Computed values

Crystal, Symmetry, Method, Remark, Result
ErCrO4, I4122, r2SCAN+U and HSE06, signs depend on the cell's orientation, piezoelectric coefficient d14 -2.5 pC/N
ZnGa2Se3S, P1, r2SCAN meta-GGA, signs depend on the cell's orientation, piezoelectric coefficient d11 -0.3 pC/N; piezoelectric coefficient d12 0.1 pC/N; piezoelectric coefficient d13 0.1 pC/N; piezoelectric coefficient d14 -1.5 pC/N; piezoelectric coefficient d15 -1.1 pC/N; piezoelectric coefficient d16 0.1 pC/N